First-principles data

Crystal; Symmetry; Method; DOS at the Fermi level [per eV per atom]
orthorhombic ScZr2Sb; Cmcm, No. 63; r2SCAN; 0.89
monoclinic VO2Te; C2/m, No. 12; r2SCAN+U+rVV10; 0.30
orthorhombic FeNi5Pt6; Immm, No. 71; r2SCAN; 0.89
tetragonal ordered Hf0.5Ti0.5Bi2; I422, No. 97; r2SCAN+rVV10; 0.36
LaPt4CuGa2; R-3m; r2SCAN; 0.33
tetragonal Sc4VRu5; P4/mmm, No. 123; r2SCAN; 0.51
tetragonal Zr2TaNi; P4/mmm, No. 123; r2SCAN; 0.74
HfTiNi2; R-3m; r2SCAN; 0.52
tetragonal CrRh4Zn3; P4/mmm, No. 123; r2SCAN; 0.38
monoclinic Zr3C2N; C2/c, No. 15; r2SCAN; 0.20
monoclinic Zr2IrSi2; C2/m, No. 12; r2SCAN; 0.45
tetragonal RhCuZn2; P4/mmm, No. 123; r2SCAN; 0.20
hexagonal BaAuP; P6_3/mmc, No. 194; r2SCAN+rVV10; 0.078
tetragonal La2SbN; P4/nmm, No. 129; r2SCAN+rVV10; 0.049
rhombohedral MgZn17In; R3m, No. 160; r2SCAN; 0.30
trigonal ordered W0.75Mo0.25Fe2; P3m1, No. 156; r2SCAN; 0.67
tetragonal Sr2Au4ZnGe3; P-4m2, No. 115; r2SCAN; 0.42
tetragonal Y2Cu4AlGe3; P-4m2, No. 115; r2SCAN; 0.30
cubic MgTiPdPt; F-43m, No. 216; r2SCAN; 0.72
hexagonal ZrAuAl; P-6m2, No. 187; r2SCAN; 0.49
Ba2Mg3In5; P-4m2; r2SCAN; 0.39
rhombohedral Sr3Pt7Ga2; R-3m, No. 166; r2SCAN; 0.36
tetragonal K2Au; I4/mcm, No. 140; r2SCAN; 0.41
tetragonal LaRhCuGaSn; P4/nmm, No. 129; r2SCAN; 0.45
orthorhombic CaRuZn3; Cmcm, No. 63; r2SCAN; 0.44
hexagonal Hf9W4Ni; P6_3/mmc, No. 194; r2SCAN; 0.91
tetragonal Y2Ni3PtP4; P-4m2, No. 115; r2SCAN; 0.35
cubic CoIrCuGe; F-43m, No. 216; r2SCAN; 0.27
tetragonal Ca2In8Al; P4/mmm, No. 123; r2SCAN; 0.39
Ru2AlSn; P4/mmm; r2SCAN; 0.32
tetragonal La2Pd4ZnAs3; P-4m2, No. 115; r2SCAN; 0.46
Ho2Te5; Cmcm; r2SCAN+rVV10; 0.16